DFT results

| Compound | Symmetry | Theory | Number of electrons outside the atoms per formula unit |
|---|---|---|---|
| Zr4PN2 | Cmcm | r2SCAN meta-GGA | 0.06 |
| Ca1 La2 Mg6 | P6/mmm | r2SCAN meta-GGA | 0.56 |